| Compound | Space group | Case | Functional | Remark | Result |
|---|---|---|---|---|---|
| 4H-SiC | - | interstitial Mo diffusion, 1+ charge state, unpaired electrons: 1 | HSE06 hybrid DFT | - | E$_{m}$ in the (0 0 1) plane 3.55 eV |
| β-Ga$_{2}$O$_{3}$ | - | migration of the Ti$_\text{Ga}$–V$_\text{Ga}$ pair, 2- charge state | RPA+ on HSE06's orbitals | r2SCAN's value in the smaller cell, where this and the later corrections are taken, differs from the larger cell's by 0.23 eV; this method missed its lab check | activation energy for migration along [0 1 0] 2.59 eV |
| GeO2 | - | Ar migration by the interstitial mechanism, rutile, charge 0 | CCSD(T) embedded in RPA+ | this method missed its lab check | activation energy for migration along [0 0 1] 0.16 eV |
| Ni2SiO4 | Fd-3m | Ni migration by the vacancy mechanism, charge: 2, path: the easiest | r2SCAN+U on a learned potential's paths | - | E$_{mig}$ 1.11 eV |